DFT results

## RuC$_{4}$O$_{4}$ (Ibam, no. 72), electrons in the conduction band
r2SCAN with spin–orbit coupling results
peak thermoelectric power factor per relaxation time at room temperature: 39 ×10¹⁰ W/(m K² s)
peak thermoelectric power factor per relaxation time at 600 K: 52 ×10¹⁰ W/(m K² s)
peak thermoelectric power factor per relaxation time at 900 K: 53 ×10¹⁰ W/(m K² s)

## Hg$_{2}$SnSe$_{4}$ (I$\bar{4}$, no. 82), hole transport
HSE06 with spin–orbit coupling results
maximum PF/τ at room temperature with a Seebeck coefficient of at least 100 μV/K in magnitude: 6.8 ×10¹⁰ W/(m K² s)
maximum PF/τ at 600 K with a Seebeck coefficient of at least 100 μV/K in magnitude: 27 ×10¹⁰ W/(m K² s)

## calcium ferrite-type MgAl$_{2}$O$_{4}$, electrons in the conduction band
r2SCAN with spin–orbit coupling results
peak thermoelectric power factor per relaxation time at 600 K: 7.2 ×10¹⁰ W/(m K² s)
peak thermoelectric power factor per relaxation time at 900 K: 13 ×10¹⁰ W/(m K² s)

## InAlS$_{3}$ (Cmc2$_{1}$, no. 36), electrons in the conduction band
r2SCAN with spin–orbit coupling results
maximum PF/τ at room temperature with a Seebeck coefficient of at least 100 μV/K in magnitude: 3.2 ×10¹⁰ W/(m K² s)

## Cu2ZnSnS4 (I-42m), holes
HSE06 with spin–orbit coupling results
peak thermoelectric power factor per relaxation time at room temperature: 15 ×10¹⁰ W/(m K² s)
peak thermoelectric power factor per relaxation time at 600 K: 44 ×10¹⁰ W/(m K² s)
peak thermoelectric power factor per relaxation time at 900 K: 77 ×10¹⁰ W/(m K² s)

## CaZnO$_{2}$ (P3$_{1}$21, no. 152), electrons in the conduction band
HSE06 with spin–orbit coupling results
peak thermoelectric power factor per relaxation time at room temperature: 2.6 ×10¹⁰ W/(m K² s)
peak thermoelectric power factor per relaxation time at 600 K: 7.3 ×10¹⁰ W/(m K² s)
peak thermoelectric power factor per relaxation time at 900 K: 13 ×10¹⁰ W/(m K² s)

## Bi2OSe2 (P4/nmm), electrons
r2SCAN with spin–orbit coupling results
remark: The undoped crystal's own electrons and holes change the coefficient by 10 μV/K or more up to 10¹⁹ per cm³ at 600 K and up to 10¹⁹ at 900 K, and the second set's often at heavier doping and lower temperature too. Those values hang on the gap, and on giving electrons and holes the same relaxation time. r2SCAN usually makes a gap too narrow. HSE06 gives these bands a gap of 0.48 eV
peak thermoelectric power factor per relaxation time at room temperature: 14 ×10¹⁰ W/(m K² s)
peak thermoelectric power factor per relaxation time at 600 K: 26 ×10¹⁰ W/(m K² s)
peak thermoelectric power factor per relaxation time at 900 K: 47 ×10¹⁰ W/(m K² s)

## UNa₂F₈ (I4/mmm), mobile holes (h⁺)
HSE06 with spin–orbit coupling results
remark: The holes are so heavy that they may hop rather than move in bands, which the calculation assumes
peak thermoelectric power factor per relaxation time at room temperature: 7.4 ×10¹⁰ W/(m K² s)
peak thermoelectric power factor per relaxation time at 600 K: 11 ×10¹⁰ W/(m K² s)
peak thermoelectric power factor per relaxation time at 900 K: 12 ×10¹⁰ W/(m K² s)